When MnFePd6 (P4/mmm) is calculated with revPBE, the net magnetic moment is 8.91 μB per formula unit.
We ran mBEEF on Ag2MnWO6 (R3) (remark: another spin order may be lower) and found that its net moment is 3.0 μB/formula unit.
When Pt4Si (Pbcm) is calculated with r2SCAN, the total magnetic moment is 0.00 μB per formula unit.
When monoclinic VMgO₃ (C2/m) is calculated with r2SCAN+U (remark: the magnetic order is undecided), the magnetic moment is 1.0 μB per formula unit.
When tetragonal Ca₄As₂S (I4̄2d) is calculated with r2SCAN+rVV10, the total magnetic moment is 0.00 μB per formula unit.
We ran HSE06 on monoclinic HfTe₄ (P2₁/m) and found that its net magnetic moment is 0.00 μB per formula unit.
We ran r2SCAN on tetragonal WBaO₄ and found that its net moment per formula unit is 0.00 μB.
We ran r2SCAN on ZnAl2As2Te (Pmn21) and found that its total magnetic moment is 0.00 μB per formula unit.
We ran r2SCAN on monoclinic Al₂Cu₂Te₃Se (C2) and found that its net magnetic moment is 0.00 μB/formula unit.
We ran r2SCAN on tetragonal BaO₂ (I4/mmm) and found that its total spin moment per formula unit is 0.00 μB.
We ran r2SCAN on tetragonal Al₂Mn₂Th (I4/mmm) and found that its net moment per formula unit is 0.00 μB.
We ran HSEsol on tetragonal Hg₂V (I4/mmm) and found that its net moment is 0.00 μB/formula unit.
We ran r2SCAN on trigonal IrLaBaO₆ (P312) and found that its net magnetic moment is 2.00 μB per formula unit.
When tetragonal SnPbFe₂Mn₄ (P4̄m2) is calculated with OFR2 (remark: not the ground state; doubtful: the cells may be in different spin or electronic states, so their differences needn't come from the stated change), the magnetic moment per formula unit is 15.61 μB.
We ran r2SCAN on tetragonal AlIr₃Sc₄ (P4/mmm) and found that its total magnetic moment is 0.18 μB/formula unit.
We ran BEEF-vdW on trigonal Al₂Fe₇ (P3̄m1) and found that its magnetic moment is 14.53 μB per formula unit.
We ran r2SCAN on orthorhombic Cr₂SeS₂ (Immm) and found that its net magnetic moment per f.u. is 0.00 μ_B.
We ran BLYP on orthoferrite FeSmO₃ (remark: in its own antiferromagnetic order; 4f moments left out) and found that its total magnetic moment is 0.00 μB per formula unit.
When orthorhombic MoBr₃ (Pmmn) is calculated with r2SCAN+D4 (remark: in its own antiferromagnetic order), the magnetic moment is 0.00 μB per formula unit.
We ran r2SCAN+rVV10 on rhombohedral In₄CdAs₄Se (R3m) and found that its total magnetic moment is 0.00 μB per formula unit.
When rhombohedral TiHfN₂ (R3̄m) is calculated with r2SCAN, the total spin moment is 0.00 μB/formula unit.
We ran r2SCAN+rVV10 on ε-Co₃N (remark: other calculations of this phase find no net moment) and found that its total magnetic moment is 3.67 μB per formula unit.
We ran rVV10 on Ta2CrTe6 (C2/m) (remark: other calculations of this phase find no net moment) and found that its magnetic moment per formula unit is 2.76 μB.
We ran r2SCAN on Pt2Ni8Ga (C2/m) (remark: another spin order may be lower) and found that its total magnetic moment per formula unit is 5.34 μB.
We ran r2SCAN on rhombohedral ThNF (R3̄m) and found that its magnetic moment per formula unit is 0.00 μB.
When tetragonal Zn₂Co₂Ge (P4/mbm) is calculated with r2SCAN, the magnetic moment per formula unit is 0.00 μB.
When Hf2Ta2Cu2Ge2Si4SeS (P4mm) is calculated with r2SCAN, the magnetic moment is 0.00 μB per formula unit.
We ran r2SCAN+rVV10 on orthorhombic IrPtSbTe₂ (Pna2₁) and found that its magnetic moment per formula unit is 0.00 μB.
When tetragonal Co₄Nb₃Ti (P4/mmm) is calculated with PBE (remark: another spin order may be lower), the net magnetic moment is 6.18 μB per formula unit.
When orthorhombic TaZrSb (Pnma) is calculated with r2SCAN, the total spin moment is 0.00 μB/formula unit.
When cubic MoKCs₂I₆ (Fm3̄m) is calculated with r2SCAN (remark: another spin order may be lower), the magnetic moment is 3.0 μB/formula unit.
We ran r2SCAN+rVV10 on trigonal SnThBr₆ (P3̄1c) and found that its net moment is 0.00 μB/formula unit.